Calculated properties

| compound | symmetry | case | method | result |
|---|---|---|---|---|
| Sr3In2Ge4 | C2/m | - | HSE06 | theoretical band gap with spin-orbit coupling 0.00 eV |
| SrCaMg30O32 | P4/mmm | - | HSE06 | theoretical band gap with spin-orbit coupling 6.17 eV |
| Ba2Sn0.722Zr0.278O4 | I4/mmm | random mixed crystal | HSE06 | theoretical band gap with spin-orbit coupling 4.72 eV; theoretical least direct gap 5.04 eV |
| Ru2HfSn | P4/mmm | - | HSE06 | theoretical band gap with spin-orbit coupling 0.00 eV |
| Sc6PtBi2 | P-62m | - | r2SCAN | theoretical band gap with spin-orbit coupling 0.00 eV |
| Ta14NbSn | Cmmm | - | r2SCAN | theoretical band gap with spin-orbit coupling 0.00 eV |
| Cu2ZnMnTe4 | I-42m | - | r²SCAN+rVV10 | theoretical band gap with spin-orbit coupling 0.00 eV |
| Ca3Ni7Sn2 | R-3m | - | r2SCAN | theoretical band gap with spin-orbit coupling 0.00 eV |
| SnAsTe3 | R3m | - | r²SCAN+rVV10 | theoretical band gap with spin-orbit coupling 0.00 eV |
| Sc6Si2TeSe3 | C2/m | - | HSE06 | theoretical band gap with spin-orbit coupling 0.00 eV |
| Pt2AuTe3 | P-3m1 | - | HSE06 | theoretical band gap with spin-orbit coupling 0.00 eV |
| La2NiPt3Ge4 | P-4m2 | - | r2SCAN | theoretical band gap with spin-orbit coupling 0.00 eV |
| Ti13W2O32 | C2 | - | HSE06 | theoretical band gap with spin-orbit coupling 3.42 eV |
| ScPdAgAu | I-4m2 | - | r2SCAN | theoretical band gap with spin-orbit coupling 0.00 eV |
| ZrS1.875Se1.125 | P2_1/m | random mixed crystal | HSE06 | theoretical band gap with spin-orbit coupling 1.65 eV; theoretical least direct gap 1.76 eV; theoretical gap bowing 0.34 eV |
| Ag1.5Cu1.5PSe4 | Pmn2_1 | random mixed crystal | HSE06 | theoretical band gap with spin-orbit coupling 1.14 eV |